Computed values

Zr4AsN3 (space group P63/mmc, hexagonal), rich: N by r²SCAN -> surface formation energy of the most favourable termination of the easiest face at the N-rich extreme 1.30 J/m²
TaTi7N8 (space group Fm-3m, cubic) by r²SCAN -> surface formation energy of the most favourable termination of the easiest face at the N-rich extreme 1.46 J/m², work function of the most stable termination of the lowest-energy surface in the N-rich limit 2.74 eV